Hf2CuSi2 [C2/m]; r2SCAN meta-GGA; unit cell volume 315.6 Å³; number of formula units Z 4
Cs2AuCl [R3m]; r2SCAN meta-GGA; cell volume (hexagonal axes) 541.3 Å³; number of formula units Z 3
GaAl4N2As3 [I-4m2]; DFT-LDA; unit cell volume (20 atoms) 328.6 Å³
Rb2PbO2 [P-1, triclinic]; r2SCAN+rVV10; conventional cell volume (20 atoms) 487.2 Å³
MoSiGe [P3212, trigonal]; vdW-DF3-opt1; volume of the conventional unit cell (Z = 3) 128.2 Å³
CdZnS2 [R-3m]; PET-OMAD-S (machine-learned potential); unit-cell volume (hexagonal axes) 212.4 Å³; number of formula units Z 3
Ni2SiAl [P4/mmm, tetragonal]; MACE-MPA-0 (machine-learned potential); conventional cell volume (4 atoms) 45.86 Å³; volume per atom 11.47 Å³
beta-germanium(II) telluride; PET-OMAD-S (machine-learned potential); volume of the unit cell 205.2 Å³; number of formula units Z 4; volume per atom 25.65 Å³
Pb2MnReO6 [Fm-3m, cubic]; CHGNet 0.3.0 (machine-learned potential); unit cell volume 547.2 Å³; number of formula units Z 4
AuAlS3 [Cc]; DFT (PBEsol); conventional cell volume 388.3 Å³; number of formula units Z 4
Hg4PoTe3 [Pm-3m, cubic]; DFT (PBEsol); cell volume V 220.7 Å³; number of formula units Z 1
NaNi4Zn8 [I4/mmm, tetragonal]; r2SCAN meta-GGA; unit cell volume (Z = 2) 354.9 Å³
RbGaSn3 [I4mm, tetragonal]; r2SCAN+rVV10; conventional cell volume (Z = 2) 293.6 Å³
BaPtSi [P-6m2]; r2SCAN meta-GGA; volume of the unit cell (3 atoms) 76.74 Å³; volume per atom 25.58 Å³
γ-copper monobromide [F-43m, cubic]; DFT (PBE); volume of the unit cell 187.6 Å³; number of formula units Z 4
CaSiH [P-3m1, trigonal]; r2SCAN+rVV10; cell volume V 106.1 Å³; number of atoms in the cell 6
Gd2Cd3Bi4 [Cmce, orthorhombic]; PBE+U; volume of the conventional unit cell 1059 Å³; number of formula units Z 4
Ti3W3Sb2 [R32, rhombohedral]; DFT (PBEsol); cell volume (hexagonal axes) 393.9 Å³; number of atoms in the cell 24; volume per atom 16.41 Å³
Y3Ge2Si2 [C2/m]; r2SCAN meta-GGA; volume of the conventional unit cell 297.3 Å³; number of atoms in the cell 14; volume per atom 21.24 Å³
Cs2O [R-3m]; MACE-MPA-0 (machine-learned potential); volume of the unit cell (hexagonal axes) 366.3 Å³; number of formula units Z 3
KZr2O2N [P63/mmc, hexagonal]; r2SCAN meta-GGA; conventional cell volume 161.9 Å³; number of atoms in the cell 12; volume per atom 13.49 Å³
Co4Ni3 [I4/mmm, tetragonal]; MACE-MPA-0 (machine-learned potential); volume of the conventional unit cell (Z = 2) 153.1 Å³
KHf4S8 [F-43m, cubic]; DFT (PBE); conventional cell volume 1303 Å³; number of atoms in the cell 52; volume per atom 25.06 Å³
AgCuAl [R3m]; DFT (PBE); unit-cell volume (hexagonal axes) 136.9 Å³; number of atoms in the cell 9; volume per atom 15.21 Å³